Q: What does r2SCAN give for BaPt2O4 (space group #88)?
A: The atomic volume is 14.8 Å^3/atom.